DFT results

formula & space group & functional & result \\
\hline
C$_{12}$H$_{20}$N$_{12}$Na$_{2}$NiO$_{18}$ & P-1, No. 2 & r2SCAN+rVV10 & field gradient Vzz (Na) 0.32 ×10²¹ V/m²; field gradient's asymmetry (Na) 0.47; quadrupole coupling size (Na) 0.814 MHz; highest NQR line (Na) 0.422 MHz; field gradient Vzz (Ni) -23.1 ×10²¹ V/m²; field gradient's asymmetry (Ni) 0.22 \\
Zr$_{3}$Pd$_{4}$Cu$_{2}$ & C2/m, No. 12 & r2SCAN & field gradient Vzz (Cu) 0.70 ×10²¹ V/m²; field gradient's asymmetry (Cu) 0.30; quadrupole coupling size (Cu) 3.71 MHz; highest NQR line (Cu) 1.88 MHz \\
Cs$_{2}$TlAsCl$_{6}$ & P2$_{1}$/c, No. 14 & r2SCAN+rVV10 & field gradient Vzz (Cs) 1.60 ×10²¹ V/m²; field gradient's asymmetry (Cs) 0.94; quadrupole coupling size (Cs) 0.133 MHz; highest NQR line (Cs) 0.026 MHz; field gradient Vzz (Tl) 0.95 ×10²¹ V/m²; field gradient's asymmetry (Tl) 0.17 \\
ScSnH & P-6m2, No. 187 & r2SCAN & field gradient Vzz (H) -0.75 ×10²¹ V/m²; field gradient's asymmetry (H) 0.00; quadrupole coupling size (H) 0.052 MHz; highest NQR line (H) 0.039 MHz \\
ScIrCl$_{6}$ & C2, No. 5 & r2SCAN+rVV10 & field gradient Vzz (Sc) 0.42 ×10²¹ V/m²; field gradient's asymmetry (Sc) 0.39; quadrupole coupling size (Sc) 2.23 MHz; highest NQR line (Sc) 0.470 MHz \\
NaTl$_{2}$NpCl$_{6}$ & C2/m, No. 12 & r2SCAN+U & field gradient Vzz (Na) 0.136 ×10²¹ V/m²; field gradient's asymmetry (Na) 0.31; quadrupole coupling size (Na) 0.341 MHz; highest NQR line (Na) 0.173 MHz; field gradient Vzz (Tl) -3.89 ×10²¹ V/m²; field gradient's asymmetry (Tl) 0.39 \\
NaTbS$_{2}$ & R-3m, No. 166 & r2SCAN & field gradient Vzz (Na) -0.124 ×10²¹ V/m²; field gradient's asymmetry (Na) 0.00; quadrupole coupling size (Na) 0.311 MHz; highest NQR line (Na) 0.155 MHz; field gradient Vzz (S) -0.023 ×10²¹ V/m²; field gradient's asymmetry (S) 0.00 \\
C$_{18}$H$_{10}$Cl$_{2}$O$_{2}$S$_{2}$ & P-1, No. 2 & r2SCAN+rVV10 & field gradient Vzz (O) -16.2 ×10²¹ V/m²; field gradient's asymmetry (O) 0.15; quadrupole coupling size (O) 10.0 MHz; highest NQR line (O) 2.99 MHz; field gradient Vzz (S) -18.6 ×10²¹ V/m²; field gradient's asymmetry (S) 0.97 \\
Y$_{2}$NiRh$_{2}$Si$_{3}$ & Amm2, No. 38 & r2SCAN & field gradient Vzz (Ni) 4.36 ×10²¹ V/m²; field gradient's asymmetry (Ni) 0.87; quadrupole coupling size (Ni) 17.1 MHz; highest NQR line (Ni) 9.55 MHz \\
NiRh$_{2}$Te$_{2}$ & Ibam, No. 72 & r2SCAN & field gradient Vzz (Ni) -4.17 ×10²¹ V/m²; field gradient's asymmetry (Ni) 0.48; quadrupole coupling size (Ni) 16.3 MHz; highest NQR line (Ni) 8.48 MHz; field gradient Vzz (Rh) 4.63 ×10²¹ V/m²; field gradient's asymmetry (Rh) 0.47 \\
C$_{10}$H$_{12}$N$_{2}$O$_{11}$S$_{2}$U & P-1, No. 2 & r2SCAN+rVV10 & field gradient Vzz (U) 96.5 ×10²¹ V/m²; field gradient's asymmetry (U) 0.00 \\
SrCuNpS$_{3}$ & Cmcm, No. 63 & r2SCAN & field gradient Vzz (Sr) -2.88 ×10²¹ V/m²; field gradient's asymmetry (Sr) 0.98; quadrupole coupling size (Sr) 21.2 MHz; highest NQR line (Sr) 3.25 MHz; field gradient Vzz (Cu) -1.30 ×10²¹ V/m²; field gradient's asymmetry (Cu) 0.88 \\